Calculated properties

Task: estimate the r2SCAN result for neutral V_In (site 2 of 7) in GaIn7PAs7 (#1) (periodic cell with 32 atoms).
Answer: calculated energy gap between occupied and unoccupied states 0.000 eV and calculated largest spacing between adjacent energy levels near the Fermi level 0.237 eV

Q: What does DD-RSH-CAM give for N_O in SrHOBr (#12) (site fraction 1/8)?
A: The calculated energy gap between occupied and unoccupied states is 5.289 eV, the total spin moment per cell is 1 Bohr magnetons and the largest single-site spin moment (m_max) is 0.292 Bohr magnetons.

Q: What does rVV10 give for P_O (site 1 of 2) in minium (Pb3O4) (site fraction 1/16)?
A: The calculated energy gap between occupied and unoccupied states is 0.322 eV.

Q: What does r2SCAN give for P substituting for Mg in wolframite-type MgMoO4 (P2/c) (1 in 4)?
A: The calculated energy gap between occupied and unoccupied states is 0.316 eV.

Q: What does PBEsol give for neutral Si_Ge (site 3 of 6) in Ge11Si (#115) (periodic cell with 24 atoms)?
A: The calculated energy gap between occupied and unoccupied states is 0.145 eV.